Simulation summary

* Zr3S4 (space group Cmmm): PET-OMat-S (machine-learned potential) cell volume V 274.7 Å³, number of atoms in the cell 14
* Ca3STe2 (space group P63/mmc): r2SCAN cell volume V 352.4 Å³, number of formula units Z 2
* rock-salt NaF (space group Fm-3m): r²SCAN+rVV10 cell volume V (8 atoms) 94.26 Å³
* ZrWMo14 (space group Cmmm): r2SCAN cell volume V (32 atoms) 510.1 Å³
* TiVO3 (space group R3c): r2SCAN cell volume V (hexagonal axes, 30 atoms) 308.2 Å³, volume per atom 10.27 Å³
* InGa2BAs4 (space group R3m): HSE06 cell volume V (hexagonal axes, Z = 3) 525.6 Å³
* TiAu4 (space group I4/m): HISS cell volume V 167.9 Å³, number of atoms in the cell 10
* LuRu3B2 (space group P6/mmm): PBE cell volume V 78.48 Å³, number of atoms in the cell 6
* B33 ZrNi (space group Cmcm): PET-OMat-S (machine-learned potential) cell volume V (Z = 4) 133.5 Å³
* Mg2AsCl (space group P4/mmm): HSE06 cell volume V (Z = 1) 80.65 Å³, volume per atom 20.16 Å³
* MnFeIn (space group Pnma): PBEsol cell volume V (12 atoms) 177.2 Å³
* CuPN2 (space group Pna2_1): r2SCAN cell volume V 154.1 Å³, number of formula units Z 4
* SbNO (space group Cc): r2SCAN cell volume V 241.3 Å³, number of atoms in the cell 12
* Mg2CuZn (space group Cmcm): r2SCAN cell volume V 264.3 Å³, number of atoms in the cell 16, volume per atom 16.52 Å³
* MgAl (space group R-3m): SCAN cell volume V (hexagonal axes, 6 atoms) 115.9 Å³, volume per atom 19.32 Å³
* MgRh7 (space group Fm-3m): r2SCAN cell volume V 443.5 Å³, number of formula units Z 4
* Ba3Lu2O7 (space group I4/mmm): PBEsol cell volume V 392.0 Å³, number of atoms in the cell 24
* ZrTiWS7 (space group P1): r²SCAN+rVV10 cell volume V (80 atoms) 1593 Å³, volume per atom 19.91 Å³
* RbSnSb (space group P6_3mc): r2SCAN cell volume V 234.7 Å³, number of atoms in the cell 6, volume per atom 39.11 Å³
* Ag2CuSn (space group Pmm2): PET-OMat-S (machine-learned potential) cell volume V (Z = 2) 143.1 Å³
* YSc2AlN4 (space group I4/mmm): r2SCAN cell volume V 185.8 Å³, number of formula units Z 2, volume per atom 11.61 Å³
* Cd4HgS2Se3 (space group R3m): r2SCAN cell volume V (hexagonal axes, 30 atoms) 826.6 Å³
* Hf3SnO8 (space group P2): PBEsol cell volume V 145.1 Å³, number of formula units Z 1, volume per atom 12.09 Å³
* HfO2 (space group P2_1/m): r²SCAN+rVV10 cell volume V 68.76 Å³, number of atoms in the cell 6
* BiICl4 (space group C2/c): r²SCAN+rVV10 cell volume V 789.1 Å³, number of formula units Z 4
* InSbY3Al3N8 (space group Pm): PBE cell volume V (Z = 1) 228.9 Å³
* SrYKSe3 (space group Cmcm): PBEsol (remark: doubtful: the cell may not be fully relaxed) cell volume V 1277 Å³, number of formula units Z 4, volume per atom 53.20 Å³
* PtNi2Si (space group I4/mcm): PBEsol cell volume V 189.6 Å³, number of atoms in the cell 16
* Cs4F2ICl (space group P4/m): PBEsol cell volume V (Z = 1) 280.7 Å³, volume per atom 35.09 Å³
* Sc7InN8 (space group Cmmm): PET-OMat-S (machine-learned potential) cell volume V 374.7 Å³, number of atoms in the cell 32
* CuIn2BiSe2 (space group I-4m2): HSE06 cell volume V 348.2 Å³, number of formula units Z 2
* wurtzite HgTe (space group P6_3mc): PBE+D3 cell volume V (Z = 2) 142.3 Å³